At the DFT (PBEsol) level, orthorhombic In2Ga3As4Bi in F222, no. 22 shows a unit-cell volume of 1066 Å³ and a number of atoms in the cell of 40. At the DFT (PBEsol) level, monoclinic CdCu2SiSeTe3 in Cm, no. 8 shows a unit-cell volume of 413.6 Å³ and a number of formula units Z of 2. According to r2SCAN meta-GGA, cubic Na3TeF in Pm-3m, no. 221 has a unit-cell volume (Z = 1) of 101.1 Å³. According to rev-vdW-DF2, rhombohedral Sb3Se4 in R-3m, no. 166 has a unit-cell volume (hexagonal axes, Z = 3) of 569.3 Å³.